According to r2SCAN meta-GGA, Ba4P (R-3m) has a cell volume (hexagonal axes, Z = 3) of 873.6 Å³.
At the RPBE level, Sn2GeSi (R3m) shows a cell volume (hexagonal axes) of 365.3 Å³, a number of formula units Z of 3 and a volume per atom of 30.44 Å³.
At the DFT-LDA level, ordered W0.75Mo0.25C (Amm2) shows a cell volume of 162.7 Å³ and a number of atoms in the cell of 16.
According to DFT-LDA, Ga4In2P2Sb3As (P1) has a cell volume of 308.3 Å³ and a number of formula units Z of 1.
According to r²SCAN+rVV10, Cu7Rh2 (P-31m) has a cell volume of 107.4 Å³ and a number of atoms in the cell of 9.
According to r2SCAN meta-GGA, GaAgTl2F6 (R-3m) has a cell volume (hexagonal axes, Z = 6) of 1010 Å³ and a volume per atom of 16.83 Å³.
At the r2SCAN meta-GGA level, Ga4Rh5Nb (P4/mmm) shows a cell volume (10 atoms) of 139.3 Å³.
At the r2SCAN meta-GGA level, Ti6C2O (P42/mnm) shows a cell volume of 229.7 Å³ and a number of formula units Z of 2.